DFT results

Compound & Space group & Method & Result \\
\hline
Sc$_{2}$O$_{3}$ & #160 & DFT-PBE & volume of the unit cell (hexagonal axes, Z = 3) 188.3 Å³ \\
KCuFeF$_{6}$ & #9 & DFT-r2SCAN & volume of the unit cell 550.1 Å³; number of atoms in the cell 36 \\
CuSe2Cl & P21/c & r2SCAN+rVV10 & volume of the unit cell 372.3 Å³; number of formula units Z 4 \\
Al$_{2}$CTe & #122 & r2SCANh & volume of the unit cell 296.8 Å³; number of atoms in the cell 16 \\